DFT results

crystal, space group, system, method, remark, result, experimental value
La2MgRu2, C2/c, -, r²SCAN, -, elastic tensor component C46 3.0 GPa, -
orthorhombic Ir2Te3, Pbcn, -, r²SCAN, -, formation enthalpy -0.26 eV per atom, -
Na24Er7InBr48, P-1, -, r2SCAN+rVV10, 4f moments left out, total magnetic moment per atom 0.00 μB per atom, -
hexagonal YPdIn(11-20) surface, P-62m, "outermost layer In, subsurface 2 Y and, on the other side, outermost layer 2 In, subsurface 3 Pd", r²SCAN, -, average surface energy 1.30 J m⁻²; mean surface stress (f_xx + f_yy)/2 (tension positive) 0.9 N/m, -
tetragonal YSc2GeC, P4/mmm, -, r²SCAN, "metallic, and in good metals electrons carry most of the heat", "Pugh's ductility index (B/G) 1.28; longitudinal wave speed c_L 6.73 km/s; transverse sound velocity 4.17 km/s; average acoustic velocity 4.59 km/s; Debye temperature 512 K; κ_ph,min 1.2 W/m·K", -
monoclinic CaAl2SiO6, P21/c, -, r2SCAN shifted to the HSE06 gap, -, refractive index n for 589 nm light polarised at 50° to the c axis 1.69; refractive index n_b at 589 nm 1.70; principal refractive index at 589 nm (35° from a) 1.72, "CaAl2SiO6 (clinopyroxene, C2/c): refractive index 1.71 (at 589 nm, least principal value)"
"crystalline TaC in contact with a-HfSiO4, with 4.5 O/nm² at the interface", -, -, r²SCAN, a learned potential made the glass; this method failed its lab check, effective work function of the metal on the dielectric 5.928 eV, -
Y2SiI2, P-3m1, -, r2SCAN+rVV10, -, m_h* (ab plane) 0.65 m0; hole effective mass along the c axis 10 m0, -
film of tetragonal Ga2AsP (100) [zincblende (110)] on cubic CuCl (110), -, -, r2SCAN+rVV10 with dielectric-dependent hybrid r2SCAN band edges, this method missed its lab check, VBO (Ga2AsP − CuCl) 0.90 eV; CBO (Ga2AsP − CuCl) -0.29 eV, -
monoclinic Ta5Se8(20-1) surface, C2/m, "outermost layer a half-occupied layer of Ta, subsurface Se", r²SCAN, -, average surface stress (f_xx + f_yy)/2 (positive in tension) -0.6 N/m, -
trigonal ZrMo2O8(0001) surface, P-3m1, "outermost layer O, subsurface Mo, from the bulk band edges", HSE, -, surface electron affinity 5.31 eV, -
TlAgAu2F8, I-4, -, r2SCAN shifted to the HSE06 gap, -, photon energy hν at the 1 per micron onset of direct absorption 3.04 eV; calculated absorption threshold measured from the band-gap energy 0.02 eV; photon energy hν at the 10 per micron onset of direct absorption 3.06 eV; direct absorption coefficient at 589 nm 0.00 per μm; ideal PCE at 0.5 μm absorber thickness (direct transitions only) 4.1 %, -